compound  space group  system  method  remark  result
CuMgSi4O10  #130  -  r2SCAN  -  magnetic moment per atom 0.06 μB/atom
SrMgAu2Ge2  #164  -  r2SCAN  -  single-crystal elastic constant C11 157 GPa; single-crystal elastic constant C12 65.2 GPa; single-crystal elastic constant C13 41.6 GPa; single-crystal elastic constant C33 83.8 GPa; single-crystal elastic constant C44 26.2 GPa; single-crystal elastic constant C14 8.3 GPa
Ca2VN3  Cmc21  -  r2SCAN  -  principal component of the electric field gradient at the calcium site -1.09 ×10²¹ V/m²; calcium electric field gradient (EFG) asymmetry parameter 0.41; magnitude of CQ(Ca) 1.07 MHz; highest nuclear quadrupole resonance frequency of calcium 0.226 MHz; principal component of the electric field gradient at the vanadium site 4.50 ×10²¹ V/m²; vanadium electric field gradient (EFG) asymmetry parameter 0.93
wurtzite AlN  P63mc  interstitial Ni  r2SCAN with HSE06 band edges  -  unpaired electron number in the q = +2 state 2; unpaired electron number in the q = +1 state 1; unpaired electron number in the q = 0 state 0.00; unpaired electron number in the q = -1 state 1
Bi3InS6  Cmc21  -  r2SCAN+rVV10 and r2SCAN  -  electron Fröhlich coupling constant 1.65; electron polaron binding energy 41 meV; electron polaron effective mass 0.98 m₀; average LO phonon energy 24 meV
MgTaV2O6  #1  -  r2SCAN+U  -  F_vib(50 K) 70 meV per atom; F_vib(100 K) 69 meV per atom; F_vib(200 K) 62 meV per atom; F_vib(298 K) 48 meV per atom; F_vib(600 K) -30 meV per atom; F_vib(1000 K) -189 meV per atom
Ca5Ga2Sb6  #55  -  HSE06+SOC  -  intrinsic Seebeck coefficient at room temperature with DOS scattering -191 uV/K; intrinsic Seebeck coefficient at 600 K with DOS scattering -115 uV/K; intrinsic Seebeck coefficient at 900 K with DOS scattering -74 uV/K
LaMnGa  #129  -  HSE06  not the ground state  magnetic moment per atom 1.33 μB/atom
TiV4Pt3  #65  -  LDA  -  average DOS within approximately ±0.2 eV of the Fermi level 1.125 states/eV per atom
Cs3VS4  #62  -  r2SCAN+rVV10  -  single-crystal elastic constant C11 33.3 GPa; single-crystal elastic constant C12 15.5 GPa; single-crystal elastic constant C13 12.3 GPa; single-crystal elastic constant C22 26.7 GPa; single-crystal elastic constant C23 15.2 GPa; single-crystal elastic constant C33 34.0 GPa
Cr3Cl5F  #65  -  r2SCAN+U+rVV10  -  Cr 3d orbital occupancy per atom 4.5; chromium 3d band centre (filled states only, valence band top at zero) -1.75 eV; Cl 3p orbital occupancy per atom 5.5; chlorine 3p band centre (filled states only, valence band top at zero) -3.95 eV; F 2p orbital occupancy per atom 5.7; fluorine 2p band centre (filled states only, valence band top at zero) -5.69 eV
HfNiRuZn  Pmmm  -  r2SCAN  -  DOS(EF) 0.17 per eV per atom
Ag3PSe4  #31  -  SOGGA11-X  -  theoretical direct gap Eg,dir 3.321 eV
Nb6AlSn  Pm-3  -  r2SCAN  metallic, and in good metals electrons carry most of the heat  vl 5.29 km/s; glass limit of κ_lat 0.81 W/m-K
Ruddlesden-Popper Sr2TiO4  -  strained +2.4% in shear between [110] and [001]  HSE06  -  theoretical direct gap Eg,dir 3.655 eV
Ir2Al3  #164  -  LDA  -  average DOS within approximately ±0.2 eV of the Fermi level 0.531 states/eV per atom